Calculated properties

At the r2SCAN+rVV10 level, monoclinic PbGdAgTe$_{3}$ in P2$_{1}$/m shows a volume of the conventional unit cell (Z = 2) of 372.0 Å³.